{"compound": "K2SO3", "space_group": "P-3m1", "method": "SevenNet-0 (machine-learned potential)", "volume of the unit cell (Z = 2) [Å³]": 224.1, "volume per atom [Å³]": 18.67}
{"compound": "Na2AuH3", "space_group": "Immm", "method": "r2SCAN meta-GGA", "unit cell volume [Å³]": 164.3, "number of atoms in the cell": 12}
{"compound": "SrNiAuCd", "space_group": "R3m", "method": "HSE06 hybrid DFT", "volume of the conventional unit cell (hexagonal axes, 12 atoms) [Å³]": 285.5, "volume per atom [Å³]": 23.79}
{"compound": "ScAgPtZn", "space_group": "F-43m", "method": "MS1", "conventional cell volume [Å³]": 263.2, "number of atoms in the cell": 16}
{"compound": "GaAlBi2", "space_group": "P3m1", "method": "GGA-PBEsol", "unit-cell volume [Å³]": 127.4, "number of formula units Z": 1, "volume per atom [Å³]": 31.85}
{"compound": "Na7O3(OH)", "space_group": "P4/nmm", "method": "r2SCAN+rVV10", "unit cell volume [Å³]": 321.8, "number of atoms in the cell": 24, "volume per atom [Å³]": 13.41}
{"compound": "MgZnSn2Sb4", "space_group": "I-4", "method": "HSE06 hybrid DFT", "unit-cell volume [Å³]": 1591, "number of formula units Z": 6}
{"compound": "ReAlB4", "space_group": "P6/mmm", "method": "MACE-MPA-0 (machine-learned potential)", "cell volume V [Å³]": 50.58, "number of atoms in the cell": 6, "volume per atom [Å³]": 8.429}
{"compound": "Mg2Ir2Al", "space_group": "Immm", "method": "r2SCAN meta-GGA", "unit cell volume (10 atoms) [Å³]": 167.7}
{"compound": "ZrNF", "space_group": "P2_1/c", "method": "r2SCAN+D4", "volume of the unit cell (Z = 4) [Å³]": 151.1, "volume per atom [Å³]": 12.59}
{"compound": "Pb2CdS2Se", "space_group": "Imm2", "method": "r2SCAN meta-GGA", "unit cell volume (Z = 2) [Å³]": 306.3, "volume per atom [Å³]": 25.52}
{"compound": "Ca2Ga2Br", "space_group": "P63/mmc", "method": "rev-vdW-DF2", "cell volume [Å³]": 252.1, "number of atoms in the cell": 10}